DFT results

Calculations on the (01-12) facet of Fe$_{3}$Ge$_{2}$V$_{2}$ (space group R3m, #160) (a half layer of Fe termination above 2 V, from the bulk band edges) with r2SCAN yield a conduction band minimum below the vacuum level of 3.8 eV.
Calculations on N$_{2}$SrZr (space group R-3m, #166) with HSE06 yield a theoretical minimum direct band gap of 1.73 eV.
With r2SCAN+rVV10, we obtain for GeSe$_{3}$Ti (space group Pnma, #62) a rigidity modulus of 16.7 GPa, a Young's modulus (Y) of 41.6 GPa, a lateral contraction ratio ν of 0.25, a mass density of 5.00 g/cm³, a hydrostatic bulk modulus of 24.3 GPa and a universal anisotropy factor A$_{U}$ of 1.7.
With r2SCAN, we obtain for La$_{5}$Ru$_{2}$Sb (space group I4/mcm, #140) a reflectance trough wavelength of 470 nm and a R at the reflectance dip of 51 %.